Computed values

Task: estimate the r2SCAN+rVV10 and r2SCAN result for Ge1 S4 Sr2 [Ama2] (remark: signs depend on the cell's orientation).
Answer: piezoelectric charge coefficient d15 -30.6 pC/N, piezoelectric charge coefficient d24 8.3 pC/N, piezoelectric charge coefficient d31 -11.9 pC/N, piezoelectric charge coefficient d32 1.7 pC/N and piezoelectric charge coefficient d33 9.0 pC/N

Q: What does HSE give for the (001) face of Be1 P2 [P4_12_12] (outermost layer BeP, subsurface 2 P, from the bulk band edges)?
A: The conduction band minimum below the vacuum level is 3.71 eV.

Task: estimate the HSE result for O on C's site in 4H-SiC [P63mc].
Answer: (2+/+) CTL above the VBM 2.12 eV, (2+/+) CTL below the CBM 1.02 eV, (+/0) CTL above the VBM 2.33 eV and (+/0) CTL below the CBM 0.81 eV

Q: What does sX-LDA give for CaSiF6 [R-3]?
A: The calculated bandgap energy is 10.28 eV.

Q: What does r2SCAN+rVV10 shifted to the HSE06 gap give for KTbSiS4 [P21] (remark: 4f levels left out)?
A: The direct absorption edge (α = 1 μm⁻¹) is 4.06 eV, the calculated absorption onset relative to the band gap is 0.28 eV, the direct absorption edge (α = 10 μm⁻¹) is 4.50 eV, the direct-transition absorption coefficient α(589 nm) is 0.00 per μm and the ideal solar cell efficiency for a 0.5 μm thick absorber with direct absorption only is 0.1 %.

Task: estimate the r²SCAN result for the (11-20) surface of KCuSe [P63/mmc] (8.2 Å film).
Answer: calculated smallest direct gap 1.756 eV

Task: estimate the r²SCAN result for Y2MgCu2 [P4/mbm].
Answer: resistivity ρa at room temperature 45 uOhm cm and resistivity ρc at room temperature 47 uOhm cm

Q: What does r2SCAN+rVV10 give for C13H12BrCl2NO5 [P-1]?
A: The average Bader charge of C is 0.51 e, the average Bader charge of H is 0.08 e, the average Bader charge of O is -1.18 e, the average Bader charge of N is -1.32 e, the average Bader charge of Br is 0.01 e and the average Bader charge of Cl is -0.17 e.

Q: What does r²SCAN give for Ag1 Ni1 Rh2 Sc4 [R-3m]?
A: The average QTAIM atomic volume of Sc is 10.8 Å³, the average QTAIM atomic volume of Ni is 19.8 Å³, the average QTAIM atomic volume of Rh is 25.8 Å³ and the average QTAIM atomic volume of Ag is 22.6 Å³.

Task: estimate the r²SCAN result for amorphous Si69Ba25Al6 oxide (remark: a learned potential made the glass).
Answer: static relative permittivity εr 7.159

Task: estimate the r²SCAN result for Ag7 Ba1 Zn5 [Imm2].
Answer: ratio of absorption cross-section to particle volume for a small sphere suspended in water at wavelengths of 400 to 700 nm 21 μm²/μm³ and ratio of absorption cross-section to particle volume for a small sphere suspended in water at wavelengths of 700 to 1350 nm 2.6 μm²/μm³

Task: estimate the r²SCAN result for Co3 Sc2 Si5 [C2/c].
Answer: formation energy -0.68 eV/atom

Q: What does r²SCAN give for Fe1 Pt1 [I4_1/amd]?
A: The ratio of absorption cross-section to particle volume for a small sphere suspended in water at wavelengths of 400 to 700 nm is 12 μm²/μm³ and the ratio of absorption cross-section to particle volume for a small sphere suspended in water at wavelengths of 700 to 1350 nm is 4.8 μm²/μm³.

Q: What does r2SCAN with HSE06 band edges give for O vacancy in KLi4NbO5 [P-1] (site 2i at 0.42 0.71 0.87)?
A: The PL band width W(300 K) for hole capture by the +1 state is 0.72 eV.

Q: What does r2SCAN+SOC give for hole carriers in ScAlO3 perovskite [Pnma]?
A: The thermoelectric power (TEP) at 600 K with doping of 1e+18 per cubic centimetre is 690 μV K⁻¹, the thermoelectric power (TEP) at 600 K with doping of 1e+19 per cubic centimetre is 493 μV K⁻¹, the thermoelectric power (TEP) at 600 K with doping of 1e+20 per cubic centimetre is 299 μV K⁻¹ and the thermoelectric power (TEP) at 600 K with doping of 1e+21 per cubic centimetre is 139 μV K⁻¹.

Task: estimate the r²SCAN result for the 121Sb Mössbauer spectrum of Pr3Pd6Sb5 [Pmmn].
Answer: mean IS (vs. InSb) 1.29 mm/s

Q: What does GGA-PBEsol give for Al4 Pt1 Rh3 [Pmmm]?
A: The lowest zone-center optical phonon frequency (negative if imaginary) is 96.03 cm-1.

Task: estimate the r²SCAN result for Ag2 Mg1 Sc2 [P4/mbm].
Answer: incompressibility 75 GPa

Task: estimate the r²SCAN result for BaMg(CO3)2 [R-3c].
Answer: nearest-neighbour C–O distance 1.28 Å, nearest-neighbour Mg–O distance 2.06 Å and nearest-neighbour Ba–O distance 2.79 Å

Task: estimate the HISS result for Ba1 N1 Nb1 O2 [P4mm].
Answer: average volume per atom 14.4 Å³ per atom

Q: What does HSE give for TlBi2CrO6 [R3]?
A: The calculated bandgap energy is 2.33 eV.

Q: What does the study of adsorption in HSE06 (starting from r2SCAN+rVV10's structures) give for the (001) face of La1 S3 Sb1 [Pnma] (slab: large)?
A: The HSE06-calculated hydrogen adsorption energy ΔE_H is 0.68 eV.

Q: What does HSE give for As1 Cd1 K1 Na1 Sb1 Zn1 [P3m1] (remark: doubtful: it includes the strain energy of another functional's geometry)?
A: The formation energy is -0.44 eV/atom.

Q: What does HSE give for Ca2 Cd1 F8 Sr1 [Pmmm]?
A: The calculated bandgap energy is 7.31 eV.